DFT results

At the r2SCAN level, Nd2O2Te (space group I4/mmm) shows a unit cell volume of 213.3 Å³ and a number of formula units Z of 2.
According to SG4, As4B4InN (space group R3m) has a unit cell volume (hexagonal axes) of 419.8 Å³ and a number of atoms in the cell of 30.